Computed values

* TaNbTiN3 in Amm2: PBEsol+DMFT electronic heat capacity coefficient 8.916 mJ/(mol K²)
* TbNbSi in P4/nmm: PBEsol+DMFT electronic heat capacity coefficient 7.914 mJ/(mol K²)
* Li2LaRh in Cmcm: PBEsol+DMFT electronic heat capacity coefficient 5.352 mJ/(mol K²)
* HfTiNbAu in P4mm: PBEsol+DMFT electronic heat capacity coefficient 10.300 mJ/(mol K²)
* ZrNb2VN4 in Imm2: PBEsol+DMFT electronic heat capacity coefficient 11.648 mJ/(mol K²)
* LaFeIrSi2 (100) in I-4m2, film 8.1 angstroms in thickness: PBEsol+DMFT electronic heat capacity coefficient 46.300 mJ/(mol K²)
* WIr2Co in Ama2: PBEsol+DMFT electronic heat capacity coefficient 9.840 mJ/(mol K²)
* Ir2Co8NiRu in C2: PBEsol+DMFT electronic heat capacity coefficient 104.71 mJ/(mol K²)
* Ti2ZrC in P6_3/mmc: PBEsol+DMFT electronic heat capacity coefficient 6.964 mJ/(mol K²)
* tetragonal perovskite SrRuO3 in I4/mcm, at 1.5 GPa: PBEsol+DMFT electronic heat capacity coefficient 38.185 mJ/(mol K²) [experiment: SrRuO3 (Pnma) at ambient pressure: Sommerfeld coefficient 33 mJ/(mol K²)]
* PtPdCo3Ni in R3m: PBEsol+DMFT electronic heat capacity coefficient 155.10 mJ/(mol K²)
* NbTe4 in P4/mcc, biaxial ε_∥ = +0.75%, (100) plane: PBEsol+DMFT electronic heat capacity coefficient 3.210 mJ/(mol K²)
* YFeAl4 (001) in Pmma, film 13.3 angstroms in thickness: PBEsol+DMFT electronic heat capacity coefficient 10.782 mJ/(mol K²)
* HfTi2Te6 in P-31m: PBEsol+DMFT electronic heat capacity coefficient 10.215 mJ/(mol K²)
* PtCo3Al4 in Im-3m: PBEsol+DMFT electronic heat capacity coefficient 35.296 mJ/(mol K²)
* MoAs (11-20) in P-6m2, film 5.0 angstroms in thickness: PBEsol+DMFT electronic heat capacity coefficient 1.846 mJ/(mol K²)